Computed values

HSE06 + SOC gives Ga2Te3 in I41md a S (undoped, τ ∝ 1/DOS, 900 K) of 391 μV K⁻¹.

r2SCAN + SOC predicts that cubic GeAs<sub>4</sub>Se<sub>8</sub> in F-43m, cubic (remark: The undoped crystal's own electrons and holes change the coefficient by 10 μV/K or more up to 10¹⁸ per cm³ at 600 K and up to 10¹⁹ at 900 K, and the second set's often at heavier doping and lower temperature too. Those values, of which some even have their sign reversed, hang on the gap, and on giving electrons and holes the same relaxation time. r2SCAN usually makes a gap too narrow. HSE06 gives these bands a gap of 0.85 eV) has a S (undoped, τ ∝ 1/DOS, 300 K) of -862 μV K⁻¹, a S (undoped, τ ∝ 1/DOS, 600 K) of -455 μV K⁻¹ and a S (undoped, τ ∝ 1/DOS, 900 K) of -312 μV K⁻¹.

r2SCAN+U + SOC gives Ca2Ni3O8 in C2/m (remark: The undoped crystal's own electrons and holes change the coefficient by 10 μV/K or more up to 10¹⁹ per cm³ at 900 K, and the second set's often at heavier doping and lower temperature too. Those values hang on the gap, and on giving electrons and holes the same relaxation time. HSE06 gives these bands a gap of 2.47 eV) a S (undoped, τ ∝ 1/DOS, 600 K) of -187 μV K⁻¹ and a S (undoped, τ ∝ 1/DOS, 900 K) of -172 μV K⁻¹.

HSE06 + SOC gives Janus SnSeS in P3m1, trigonal a S (undoped, τ ∝ 1/DOS, 900 K) of -653 μV K⁻¹.

r2SCAN + SOC predicts that tetragonal CdIn<sub>2</sub>Se<sub>4</sub> (cadmium indium selenide) in I-42m, tetragonal has a S (undoped, τ ∝ 1/DOS, 600 K) of -954 μV K⁻¹ and a S (undoped, τ ∝ 1/DOS, 900 K) of -636 μV K⁻¹.

r2SCAN + SOC predicts that Mg3Ta6O11 in P-3m1 (remark: The undoped crystal's own electrons and holes change the coefficient by 10 μV/K or more up to 10¹⁹ per cm³ at 600 K and up to 10²⁰ at 900 K, and the second set's often at heavier doping and lower temperature too. Those values, of which some even have their sign reversed, hang on the gap, and on giving electrons and holes the same relaxation time. r2SCAN usually makes a gap too narrow. HSE06 gives these bands a gap of 1.17 eV) has a S (undoped, τ ∝ 1/DOS, 300 K) of 395 μV K⁻¹, a S (undoped, τ ∝ 1/DOS, 600 K) of 122 μV K⁻¹ and a S (undoped, τ ∝ 1/DOS, 900 K) of 15 μV K⁻¹.

HSE06 + SOC predicts that HgBeTe₂ in Cm, monoclinic has a S (undoped, τ ∝ 1/DOS, 900 K) of 130 μV K⁻¹.

r2SCAN + SOC gives orthorhombic ordered Ga<sub>0.2</sub>Al<sub>0.8</sub>Sb in Imm2, orthorhombic (remark: The undoped crystal's own electrons and holes change the coefficient by 10 μV/K or more up to 10¹⁸ per cm³ at 900 K, and the second set's often at heavier doping and lower temperature too. Those values hang on the gap, and on giving electrons and holes the same relaxation time. r2SCAN usually makes a gap too narrow. HSE06 gives these bands a gap of 1.38 eV) a S (undoped, τ ∝ 1/DOS, 900 K) of 151 μV K⁻¹.

HSE06 + SOC gives monoclinic Ag<sub>2</sub>CdSiTe<sub>2</sub>Se<sub>2</sub> in C2, monoclinic a S (undoped, τ ∝ 1/DOS, 600 K) of -994 μV K⁻¹ and a S (undoped, τ ∝ 1/DOS, 900 K) of -658 μV K⁻¹.

r2SCAN + SOC gives monoclinic ordered ZnSiAs<sub>0.5</sub>P<sub>1.5</sub> in C2, monoclinic a S (undoped, τ ∝ 1/DOS, 900 K) of -103 μV K⁻¹.

HSE06 + SOC gives α-MoSi2 in I4/mmm a S (undoped, τ ∝ 1/DOS, 300 K) of 5 μV K⁻¹, a S (undoped, τ ∝ 1/DOS, 600 K) of 9 μV K⁻¹ and a S (undoped, τ ∝ 1/DOS, 900 K) of 10 μV K⁻¹.

HSE06 + SOC gives cubic RhSn in P2<sub>1</sub>3, cubic a S (undoped, τ ∝ 1/DOS, 300 K) of -11 μV K⁻¹, a S (undoped, τ ∝ 1/DOS, 600 K) of -32 μV K⁻¹ and a S (undoped, τ ∝ 1/DOS, 900 K) of -42 μV K⁻¹.

HSE06 + SOC gives MgHg2CdTe4 in I-42m a S (undoped, τ ∝ 1/DOS, 600 K) of -708 μV K⁻¹ and a S (undoped, τ ∝ 1/DOS, 900 K) of -468 μV K⁻¹.

r2SCAN + SOC gives AgScSnS4 in Imma (remark: The undoped crystal's own electrons and holes change the coefficient by 10 μV/K or more up to 10¹⁹ per cm³ at 600 K and up to 10²⁰ at 900 K, and the second set's often at heavier doping and lower temperature too. Those values, of which some even have their sign reversed, hang on the gap, and on giving electrons and holes the same relaxation time. r2SCAN usually makes a gap too narrow. HSE06 gives these bands a gap of 0.92 eV) a S (undoped, τ ∝ 1/DOS, 300 K) of -609 μV K⁻¹, a S (undoped, τ ∝ 1/DOS, 600 K) of -308 μV K⁻¹ and a S (undoped, τ ∝ 1/DOS, 900 K) of -206 μV K⁻¹.

r2SCAN + SOC predicts that Ca3SiO in Imma (remark: The undoped crystal's own electrons and holes change the coefficient by 10 μV/K or more up to 10¹⁸ per cm³ at 600 K and up to 10¹⁹ at 900 K, and the second set's often at heavier doping and lower temperature too. Those values hang on the gap, and on giving electrons and holes the same relaxation time. r2SCAN usually makes a gap too narrow. HSE06 gives these bands a gap of 0.58 eV) has a S (undoped, τ ∝ 1/DOS, 300 K) of -72 μV K⁻¹, a S (undoped, τ ∝ 1/DOS, 600 K) of -30 μV K⁻¹ and a S (undoped, τ ∝ 1/DOS, 900 K) of -8 μV K⁻¹.

r2SCAN + SOC predicts that tetragonal NaMgAs in P4/nmm, tetragonal has a S (undoped, τ ∝ 1/DOS, 900 K) of -883 μV K⁻¹.